Computed values

## amorphous Sb₃₈Ge₁₉Ag₁₃Te₃₀
r²SCAN+rVV10 results
remark: a learned potential made the glass; this method failed its lab check; its conductivities tend to be low
thermal conductivity at 600 K from Allen-Feldman theory: 0.170 W m⁻¹ K⁻¹

## InAl₄NAs₄ (space group R3m, no. 160)
DFT (r2SCAN) results
ΔE_f: -0.45 eV atom⁻¹

## YTiSi₂O₇ (space group C2, no. 5)
r²SCAN+U and HSE06 results
remark: signs depend on the cell's orientation
piezoelectric strain coefficient d34: -12.6 pC/N
piezoelectric strain coefficient d36: 10.7 pC/N

## largely disordered Hf₃Ba gate on amorphous Al₂O₃
r²SCAN with HSE06 band edges results
remark: a learned potential made the glass; doubtful
p-type Schottky barrier: 5.241 eV

## YCo₂B₂ (space group I4/mmm, no. 139), Va(Y)[0], Y-rich
DFT (r2SCAN) results
defect formation energy: 4.53 eV

## KAlPH (space group P6₃mc, no. 186)
hybrid DFT (HSE06) results
computed bandgap: 3.11 eV

## Sc₂InN₃ (space group Pmmm, no. 47), Nᵢ[0], 24-atom cell, from the pure elements
DFT (LDA) results
remark: doubtful: it includes the strain energy of another functional's geometry
defect formation energy: 2.35 eV

## LiV₃O₃F₇ (space group P1, no. 1)
r²SCAN+U results
saturation magnetization: 0.070 T

## Pt₄Ge₃Bi₂Te₃ (space group R3, no. 146)
r²SCAN+rVV10 results
average volume per atom: 21.8 Å³/atom

## TlZnRuCl₆ (space group P312, no. 149)
r²SCAN+rVV10 results
magnitude of the spin contribution to the ruthenium magnetic moment in the presence of SOC: 0.70 Bohr magnetons

## Sr₂GeSbAs (space group P2₁/m, no. 11)
hybrid DFT (HSE06) results
computed bandgap: 0.00 eV

## PtCo4In (space group P-6m2)
MACE-MPA-0 (machine-learned potential) results
Hill-averaged shear modulus G_H: 25.59 GPa
Hill-averaged Young's modulus: 73.32 GPa
elastic tensor component C11: 246.5 GPa
elastic tensor component C12: 235.8 GPa
elastic tensor component C13: 75.50 GPa
elastic tensor component C33: 363.3 GPa